Calculated properties

- Mn₂Na₂B₂O₇ (Cc, monoclinic): PBE+U unit-cell volume (52 atoms) 651.0 Å³
- Ge₄S₇Se (P3m1, trigonal): PBE+D3 unit cell volume 244.4 Å³, number of formula units Z 1
- Al₃B₂As₅ (I4̄m2, tetragonal): PET-MAD-S 1.6 (machine-learned potential) unit cell volume (20 atoms) 379.6 Å³
- HgBeS₂ (Cm, monoclinic): DFT-PBEsol unit cell volume 302.0 Å³, number of atoms in the cell 16